| formula | symmetry | case | method | remark | result |
|---|---|---|---|---|---|
| Ag3PtCl2F6 | C2/m, #12 | - | HSE | - | computed band gap 0.00 eV |
| PdPt4Cu4 | I4/mmm, #139 | - | r²SCAN | metallic, and in good metals electrons carry most of the heat | B/G 3.22; longitudinal speed of sound 4.41 km/s; sound velocity v_T (shear mode) 2.07 km/s; average sound velocity 2.33 km/s; characteristic Debye temperature Θ 289 K; minimum lattice thermal conductivity κ_min 0.83 W m⁻¹ K⁻¹ |
| uranyl tellurite | Pbcm, #57 | - | r2SCAN with spin–orbit coupling | - | spin-splitting energy ΔE (VB) 0.00 meV; k-linear spin-splitting coefficient of the valence band 0.00 eV Å; spin-orbit-induced spin splitting in the conduction band 0.00 meV; spin-splitting parameter α of the conduction band 0.00 eV Å |
| Y3Mg3Rh2Cu | P-62m | - | r²SCAN | - | Y 4d PDOS at E_F (states/eV/Y atom) 0.99; Rh 4d PDOS at E_F (states/eV/Rh atom) 0.32; Cu 3d PDOS at E_F (states/eV/Cu atom) 0.083 |
| In0.375Ga0.625Sb/In0.3125Al0.4375Ga0.25Sb on In0.125Al0.875Sb(001) | - | - | HSE06 with spin–orbit coupling | - | conduction band offset ΔE_c (positive if lower in the first layer) 0.461 eV; valence band offset ΔE_v (positive if lower in the second layer) 0.207 eV; computed E_g(first layer) 0.283 eV; computed E_g(second layer) 0.951 eV |
| zirconium diphosphide(111) | C2/m, #12 | - | r²SCAN | - | γ_surf 0.98 J/m² |
| K2NiF4-type Sr2MnO4 | - | - | r²SCAN | - | magnetic moment 0.00 μ_B/atom |
| CsCl-type CoSi | Pm-3m | -0.75% biaxial strain in the (001) plane | PET-OMat-S (machine-learned potential) | - | E_strained − E_unstrained 0.081 meV per atom; direction-averaged in-plane stress σ_ip (positive for tension) -0.105 GPa |
| PbBiF7 | P21, #4 | - | r²SCAN | - | lead 6s occupation number per atom 0.8; lead 6s band centre (filled states only, valence band top at zero) -7.22 eV; lead 6p occupation number per atom 0.6; lead 6p band centre (filled states only, valence band top at zero) -4.00 eV; bismuth 6s occupation number per atom 1.9; bismuth 6s band centre (filled states only, valence band top at zero) -6.99 eV |
| BaBi2O6 | P-31m, #162 | - | r²SCAN | - | temperature derivative of the conduction band minimum energy at 300 K without thermal expansion -0.33 meV/K; ZPR_c at fixed lattice constants -133 meV; CBM renormalization at 300 K without thermal expansion -193 meV |
| Al6N5P | P31m, #157 | -1.2% biaxial strain in the (0001) plane | r²SCAN | - | length of lattice vector a 5.529 Å; c lattice constant 5.194 Å; mass density 3.175 g/cm^3; average nearest-neighbor distance ⟨d_NN⟩ 1.918 Å; shortest Al–neighbor distance in the first coordination shell 1.859 Å; maximum distance from Al to its first-shell neighbors 1.960 Å |
| Ca5Rh | C2/m, #12 | - | r²SCAN | - | distance between the nearest calcium and rhodium atoms 2.87 Å; closest Ca–Ca contact distance 3.36 Å |
| Rb3LiTl4Cl8 | C2/m, #12 | - | r2SCAN+rVV10 | - | chlorine 3p band centre (filled states only, valence band top at zero) -1.61 eV |
| Zn4MnTe5 | Cm, #8 | - | r2SCAN+rVV10 | - | logarithmic derivative of the magnetic moment with respect to volume 0.13; K 50.1 GPa |
| Y3AlO6 | Cmc21, #36 | silver interstitial | r2SCAN, against HSE06's band edges | - | donor level below the CBM 1.48 eV; defect acceptor level above the valence band edge 4.60 eV; deepest defect energy level (above the VBM or below the CBM, whichever is closer) 1.48 eV |
| Hf2Ni2Sn | P42/mnm, #136 | - | r²SCAN | - | rigidity modulus 77.9 GPa; Young modulus 200 GPa; Poisson ratio 0.28; mass density 11.9 g/cm^3; K 155 GPa; universal elastic anisotropy index 0.08 |
| Cu2HfSe2Te(110) | C2/m, #12 | 7.7 Å film | r2SCAN+rVV10 | - | VBM depth below vacuum 5.46 eV |
| CuAu-type In0.5Ga0.5As | - | gallium monovacancy, in the growth that favours it most | r2SCAN+rVV10 with HSE06 band edges | further charges may be stable | charge-state +1 formation energy (E_F at the VB maximum) 1.77 eV; charge-state 0 formation energy (E_F at the VB maximum) 2.40 eV; charge-state -1 formation energy (E_F at the VB maximum) 3.03 eV; charge-state -2 formation energy (E_F at the VB maximum) 3.46 eV; charge-state -3 formation energy (E_F at the VB maximum) 3.94 eV |
| silver phosphate | C2/c, #15 | - | r²SCAN | without LO-TO splitting | ω_max(Γ) 1014 cm^-1 |
| half-Heusler ZrRhSb | - | at 600 K | r²SCAN | - | 50% thermal conductivity accumulation frequency at 100 nm grain size 100 cm^-1; 90% thermal conductivity accumulation frequency at 100 nm grain size 166 cm^-1 |
| Li2Y2ScAlP2N8 | P-4, #81 | - | PBE0 | - | computed electronic band gap E_g with SOC included 4.62 eV; mass density 3.90 g/cm^3; formation energy with respect to competing phases 130 meV per atom |
| Cs4SeTe | P4/mmm | - | PBEsol+D3(BJ) | - | computed band gap 1.72 eV |
| Na2AlSi3ON5 | P21, #4 | - | r²SCAN | - | rigidity modulus 108 GPa; Young modulus 270 GPa |
| Ta4W3 | I4/mmm, #139 | - | GGA-PBEsol | - | elastic stiffness coefficient c33 359.6 GPa; elastic stiffness coefficient c44 64.32 GPa; Poisson's ratio (Hill) 0.371; v_L (polycrystal) 4.369 km/s; shear sound speed (polycrystalline) 1.976 km/s; elastic Debye temperature θ_D 259.7 K |
| SrCaMgZn | P4mm | - | r²SCAN | - | volume-normalized absorption cross section of a small nanosphere in water (400–700 nm) 36 μm²/μm³; volume-normalized absorption cross section of a small nanosphere in water (700–1350 nm) 7.4 μm²/μm³ |
| Nb2AuC | P63/mmc, #194 | - | PET-OMat-S (machine-learned potential) | - | V/N 15.3 Å3/atom |
| Ti2CuSi4 | Cmcm, #63 | - | r²SCAN | metallic, and in good metals electrons carry most of the heat | κ_el at 300 K from the Wiedemann–Franz relation 24 W m⁻¹ K⁻¹; B/G 1.28; longitudinal speed of sound 7.83 km/s; sound velocity v_T (shear mode) 4.85 km/s; average sound velocity 5.34 km/s; characteristic Debye temperature Θ 663 K; minimum lattice thermal conductivity κ_min 1.7 W m⁻¹ K⁻¹ |
| Cu2ScAlSe4 | I-42m, #121 | +1.5% biaxial strain in the (001) plane | GGA-PBEsol | - | lowest ω_opt(Γ) (< 0 if imaginary) 47.09 cm^-1 |
| Ti5RuPd4 | P4/mmm, #123 | - | r²SCAN | - | average partial charge on titanium by Bader partitioning 1.35 e; average partial charge on ruthenium by Bader partitioning -1.54 e; average partial charge on palladium by Bader partitioning -1.30 e |
| C10H8Br4N2Pt | Pc, #7 | - | r2SCAN+rVV10 | - | electron effective mass in a direction tilted 9 degrees from the c axis 4.5 m0; electron mass parallel to the b-axis 7.8 m0; m_n* at 9° to the bc-plane normal 16 m0 |
| manganese thiogallate | Pm, #6 | - | r²SCAN | - | n-type DOS effective mass 0.78 m0; N_C (300 K) 1.7e+19 cm⁻³; energy offset of the next same-spin conduction band 0.14 eV; hole effective mass m_p* 1.1 m0; hole density-of-states effective mass 2.4 m0; effective DOS N_v (T = 300 K) 9.2e+19 cm⁻³ |
| Hf2Ni | I4/mcm, #140 | - | PBEsol with spin–orbit coupling | - | rms Fermi velocity 0.16 ×10⁶ m/s; logarithmic average phonon frequency ω_log 10 meV; Allen–Dynes root-mean-square phonon frequency ω_2 13 meV; Eliashberg function moment 2∫ω α²F(ω) dω 77 meV²; energy below which phonons contribute 50% of the EPC constant λ 11 meV; maximum phonon energy 29 meV |